* HfRh4Zn2Ga (P4/mmm): r2SCAN formation energy from the elements -0.81 eV per atom
* Au2InSb (P-6m2): r2SCAN L* 89, CIELAB a* -3, CIE 1976 b* coordinate 5, chroma C* 6
* HfNiB4 (Pbam): r2SCAN calculated Eg^SOC 0.00 eV
* Cu2InGa (P4/mmm): HSE12s (remark: doubtful) mean Fermi speed 10.54 10⁵ m/s
* zinc-blende AlAs (F-43m): MS2 bulk modulus 77 GPa [measured: bulk modulus = 74 GPa (zincblende)]
* La2Mg2Ru (C2/c): r2SCAN imaginary part of the interband dielectric function at 3 eV 12, imaginary part of the interband dielectric function at 5 eV 5.3
* Tl3AsSe3(1 1 1) surface (P2_13): r2SCAN+rVV10 γ_surf 0.33 J/m²
* Sc3Zr2 (C2/c): r2SCAN electric field gradient (EFG) Vzz at zirconium nuclei 5.15 ×10²¹ V/m², EFG asymmetry parameter η at the Zr site 0.37, Zr NQCC (absolute value) 21.9 MHz, max. NQR freq. (Zr) 6.41 MHz
* CaPdGa2Ge (Imm2): r2SCAN g(EF) 0.29 per eV per atom
* CrMn5Fe2 (I4/mmm): r2SCAN (remark: metallic, and in good metals electrons carry most of the heat) B/G 1.53, longitudinal sound velocity 5.43 km/s, shear wave velocity 3.21 km/s, vm 3.56 km/s, TD 448 K, minimum phonon thermal conductivity 1.2 W/mK
* Zr2Sn (P4/nmm): r2SCAN D(EF) with spin-orbit interaction 0.60 per eV per atom
* CuGa3O5 (C2/m): r2SCAN formation energy from the elements -1.79 eV per atom
* HfVO4 (P2/c): r2SCAN+U calculated E_gap 1.18 eV
* PtIn2Bi2Se2 (C2/m): r2SCAN+rVV10 first-neighbor distance r(Pt–In) 2.63 angstrom, first-neighbor distance r(In–Se) 2.69 angstrom, first-neighbor distance r(Pt–Bi) 2.77 angstrom
* CdBeSe2 (I-42d), at 300 K: r2SCAN phonon thermal conductivity in the a direction inside one 100 nm grain 3.4 W/mK, lattice thermal conductivity κL of an individual 100 nm crystallite along the b axis 3.4 W/mK, single-grain lattice thermal conductivity κl (c axis, 100 nm grain) 2.5 W/mK
* Na3NpCl6 (R-3): r2SCAN+rVV10 magnetic moment at the Np site 3.69 μB
* Pd6Cu2Al (Fmmm): r2SCAN stiffness matrix element C11 244 GPa, stiffness matrix element C12 163 GPa, stiffness matrix element C13 115 GPa, stiffness matrix element C22 201 GPa, stiffness matrix element C23 167 GPa, stiffness matrix element C33 245 GPa
* Nb6C5(110) deposited on Sr2ZnN2(001): r2SCAN+rVV10 with HSE06 band edges (remark: this method failed a lab check: a barrier's change between two metals on one substrate) n-type Schottky barrier height 0.15 eV, p-type Schottky barrier height 1.47 eV
* Fe4Zn (I4/m): r2SCAN Fermi-level DOS projected onto Fe 3d orbitals (per eV per Fe atom) 0.56, Fermi-level DOS projected onto Zn 3d orbitals (per eV per Zn atom) 0.019
* a-ErLaO3/Si: r2SCAN with hybrid band edges (remark: a learned potential made the glass; this method failed its lab check; 4f levels left out) electron barrier height 1.56 eV, hole barrier height 2.596 eV
* amorphous Y54Hf34Ti12 oxide: r2SCAN+rVV10 (remark: a learned potential made the glass; this method failed its lab check; its conductivities tend to be low) Allen–Feldman thermal conductivity κAF at T = 100 K 0.437 W/mK, Allen–Feldman thermal conductivity κAF at T = 150 K 0.604 W/mK, Allen–Feldman thermal conductivity κAF at T = 200 K 0.724 W/mK, Allen–Feldman thermal conductivity κAF at T = 250 K 0.808 W/mK, Allen–Feldman thermal conductivity κAF at T = 400 K 0.936 W/mK, Allen–Feldman thermal conductivity κAF at T = 500 K 0.975 W/mK
* YMn7O12 (Im-3): r2SCAN+U density 5.38 g/cc
* K3As(10-10) surface (P6_3/mmc): r2SCAN+rVV10 E_vac − E_VBM 2.15 eV
* ScHCl (R-3m): HSE06 + SOC intrinsic a-axis conductivity per unit relaxation time (σa/τ) at T = 300 K 49 ×10¹⁸ per Ω m s, intrinsic a-axis conductivity per unit relaxation time (σa/τ) at T = 600 K 52 ×10¹⁸ per Ω m s, intrinsic a-axis conductivity per unit relaxation time (σa/τ) at T = 900 K 57 ×10¹⁸ per Ω m s
* NdCoAl4 (Pmma): r2SCAN stiffness matrix element C11 170 GPa, stiffness matrix element C12 67.6 GPa, stiffness matrix element C13 46.1 GPa, stiffness matrix element C22 199 GPa, stiffness matrix element C23 55.0 GPa, stiffness matrix element C33 177 GPa
* YBi3 (Pmm2): r2SCAN+rVV10 D(EF) with spin-orbit interaction 0.14 per eV per atom
* Fe_Al or Fe_Ga at the AlN/GaN(0001) interface, 2.85×10¹⁴ per cm²: r2SCAN energy at the Ga site in bulk GaN relative to the main interface site 0.07 eV, E(Ga site, 5th atomic layer of GaN) − E(main interface site) 0.07 eV, energy of the impurity replacing Ga in the third atomic layer of GaN with respect to the main interface site 0.07 eV, relative energy E_rel at the gallium site in the 1st atomic plane of GaN (main interface site taken as zero) 0.05 eV, E(Al site, 2nd AlN atomic layer) − E(main interface site) 0.00 eV, energy at the Al site in bulk AlN relative to the main interface site 0.00 eV
* ScZr3Zn4 (P4/mmm): r2SCAN electric field gradient (EFG) Vzz at scandium nuclei -1.13 ×10²¹ V/m², EFG asymmetry parameter η at the Sc site 0.00, Sc NQCC (absolute value) 6.00 MHz, max. NQR freq. (Sc) 1.28 MHz
* Mg3B6C8 (C2221): HSE06 calculated E_gap 1.19 eV
* SrZr(PO4)2 (P-1): r2SCAN B/G 1.51, longitudinal sound velocity 5.86 km/s, shear wave velocity 3.48 km/s, vm 3.85 km/s, TD 487 K, minimum phonon thermal conductivity 1.3 W/mK
* Tb2PtAl6Si4 (R-3m): r2SCAN total e–ph coupling constant 0.23, percentage of the electron-phonon coupling constant λ from the three lowest branches 11 %, superconducting Tc without 4f moments 0.00 K, anisotropic superconducting Tc neglecting 4f magnetic moments 0.00 K, phonon-enhanced Sommerfeld coefficient 8.1 mJ/(K² mol of formula units), total DOS at the Fermi level (both spins) 0.21 per eV per atom
* Th2Cu (I4/mcm): r2SCAN L* 90, CIELAB a* 0.00, CIE 1976 b* coordinate 1, chroma C* 1